First-principles data

1. S3Sr2Zn (Pnma, no. 62), nitrogen substitutional on sulfur, Wyckoff position 4c at (0.01, 0.25, 0.4): r²SCAN with HSE06 band edges unpaired electrons (charge +3) 0.00, unpaired electrons (charge +2) 1, unpaired electrons (charge +1) 0.00, unpaired electrons (charge 0) 1, unpaired electrons (charge -1) 0.00
2. Cu2S2SeSi (Imm2, no. 44), missing selenium atom: r²SCAN with HSE06 band edges (remark: further charges may be stable) unpaired electrons (charge -1) 1, unpaired electrons (charge -2) 0.00
3. ordered AgBSe0.5S1.5 (C2, no. 5), missing boron atom: r²SCAN with HSE06 band edges unpaired electrons (charge +1) 0.00, unpaired electrons (charge 0) 1, unpaired electrons (charge -1) 0.00, unpaired electrons (charge -3) 0.00
4. diamond cubic Si (Fd-3m, no. 227), copper on a lattice site: r²SCAN with HSE06 band edges unpaired electrons (charge 0) 1, unpaired electrons (charge -1) 0.00, unpaired electrons (charge -2) 1
5. BaBi2O6 (P-31m), interstitial O: r²SCAN with HSE06 band edges unpaired electrons (charge +4) 0.00, unpaired electrons (charge +3) 1, unpaired electrons (charge +2) 0.00, unpaired electrons (charge +1) 1, unpaired electrons (charge 0) 0.00
6. Ca6HfO8 (Fm-3m), interstitial O: r²SCAN with HSE06 band edges unpaired electrons (charge +1) 1, unpaired electrons (charge 0) 0.00, unpaired electrons (charge -1) 1, unpaired electrons (charge -2) 0.00
7. Cd3SeTe2 (Cc, no. 9), vanadium substitutional on cadmium, site 4a: 0 0.08 0: r²SCAN+rVV10 with HSE06 band edges unpaired electrons (charge +1) 2, unpaired electrons (charge 0) 3
8. dzharkenite (FeSe2), fluorine substitutional on selenium: r²SCAN with HSE06 band edges unpaired electrons (charge +1) 0.00, unpaired electrons (charge 0) 1
9. Ba2InNbO6 (Fm-3m, no. 225), missing barium atom: r²SCAN with HSE06 band edges (remark: further charges may be stable) unpaired electrons (charge +2) 0.00, unpaired electrons (charge -1) 1, unpaired electrons (charge -2) 0.00
10. CuNbS3 (Pnma, no. 62), fluorine substitutional on sulfur, Wyckoff position 4c at (0.42, 0.25, 0.67): r²SCAN with HSE06 band edges (remark: further charges may be stable) unpaired electrons (charge +1) 0.00, unpaired electrons (charge 0) 1
11. Bi2O6PdZr (C2, no. 5), manganese substitutional on zirconium: r²SCAN with HSE06 band edges (remark: further charges may be stable; Its formation energy is below zero at every Fermi level, so either the crystal takes up this defect in bulk, or a competing phase that would limit it isn't listed) unpaired electrons (charge 0) 3, unpaired electrons (charge -1) 4, unpaired electrons (charge -3) 4
12. MgZn3O4 (Pmn21), interstitial O: r²SCAN with HSE06 band edges unpaired electrons (charge +1) 1, unpaired electrons (charge 0) 0.00, unpaired electrons (charge -2) 0.00
13. BiSiTe3 (R-3, no. 148), missing silicon atom: r²SCAN+rVV10 with HSE06 band edges (remark: further charges may be stable) unpaired electrons (charge +1) 1, unpaired electrons (charge 0) 0.00, unpaired electrons (charge -2) 0.00, unpaired electrons (charge -3) 1, unpaired electrons (charge -4) 0.00
14. Zn3P2S8 (P-4n2), S vacancy, site 8i at 0.03 0.24 0.37: r²SCAN with HSE06 band edges (remark: further charges may be stable) unpaired electrons (charge +2) 0.00, unpaired electrons (charge +1) 1, unpaired electrons (charge 0) 0.00
15. Ba3MgO9Sb2 (P63/mmc, no. 194), missing antimony atom: r²SCAN with HSE06 band edges unpaired electrons (charge +2) 1, unpaired electrons (charge +1) 0.00, unpaired electrons (charge 0) 1, unpaired electrons (charge -1) 0.00, unpaired electrons (charge -2) 1
16. orthorhombic GeMgN2, antisite nitrogen on the germanium sublattice: r²SCAN with HSE06 band edges unpaired electrons (charge +1) 0.00, unpaired electrons (charge 0) 1, unpaired electrons (charge -1) 0.00